{"formula": "cubic mercury telluride", "sg": "F-43m, cubic", "case": "+0.5% biaxial strain in the (110) plane", "xc": "DFT (PBEsol)", "energy relative to the unstrained cell [meV/atom]": 0.321, "mean in-plane stress, positive in tension [GPa]": 0.313}
{"formula": "Cu2HgGeSe2Te2", "sg": "Amm2", "case": "+3.6% uniaxial strain along [100]", "xc": "GAM", "energy relative to the unstrained cell [meV/atom]": 4.897, "uniaxial stress, positive in tension [GPa]": 1.519}